DFT results

Cd3Pt6CoNi2 [C2/m]
functional: PBEsol+SOC
magnetization M: 0.33 μB/atom

RbTlCoI4 [P21/m]
functional: r2SCAN+U+rVV10
magnetization M: 0.00 μB/atom

CrMoF6 [R-3]
functional: r2SCAN+U+rVV10
magnetization M: 0.00 μB/atom

MnPt8 [I4/mmm]
functional: HISS
magnetization M: 0.88 μB/atom

AuGeTeO6 [C2/c]
functional: r²SCAN
magnetization M: 0.00 μB/atom

SrZnO2 [P4/mmm]
functional: r²SCAN
magnetization M: 0.00 μB/atom

Ti2WO6 [P21/m]
functional: r2SCAN+U
magnetization M: 0.00 μB/atom

Co5Al2In [I4/mmm]
functional: r2SCAN+SOC
magnetization M: 0.75 μB/atom

VBiTe [Pmn21]
functional: DFT-LDA
remark: not the ground state
magnetization M: 0.62 μB/atom

CeAgP4O12 [P21/c]
functional: r2SCAN+U
magnetization M: 0.06 μB/atom

Na3BeF5 [I4/mcm]
functional: r²SCAN
magnetization M: 0.00 μB/atom

MoFe2ScN [P4/mmm], fixed MoFe2GaN cell
functional: r²SCAN
magnetization M: 0.82 μB/atom

Y3Fe2Ni4 [C2/m]
functional: r²SCAN
magnetization M: 0.00 μB/atom

TiVS4 [P2/m]
functional: OFR2
magnetization M: 0.17 μB/atom

CaCe2Te4 [I-42d]
functional: r2SCAN+rVV10
magnetization M: 0.00 μB/atom

KIrO4 [I41/amd]
functional: HSE
magnetization M: 0.00 μB/atom

Mn3Co3Ni2 [Immm], +1% biaxial strain in the (100) plane
functional: HSE
magnetization M: 2.22 μB/atom

In3Cr2Br9 [P3m1]
functional: r2SCAN+U+rVV10
magnetization M: 0.21 μB/atom

Fe4Pt3Pd2 [C2/m], (100) face, thickness t = 8.0 Å
functional: r2SCAN+rVV10
magnetization M: 1.69 μB/atom

Li2TaNbRh2In2 [I-42d]
functional: HSEsol
magnetization M: 0.00 μB/atom

NpGaGe2 [P4/mmm]
functional: r²SCAN
magnetization M: 0.00 μB/atom

C16H14MnN3O4 [P-1]
functional: r2SCAN+rVV10
magnetization M: 0.00 μB/atom

ScHf3N4 [Pm-3m]
functional: DFT-LDA
magnetization M: 0.00 μB/atom

SrCoTeO5 [C2/c]
functional: r2SCAN+U
magnetization M: 0.00 μB/atom